Calculated properties

We ran r2SCAN on interstitial F in Ti8GaC4 (I4/m) and found that its binding energy for single-F insertion is 3.54 eV, its volume change on inserting one F atom is 6.7 Å³ and its net cell magnetic moment change ΔM for one added F atom is 0.00 μ_B.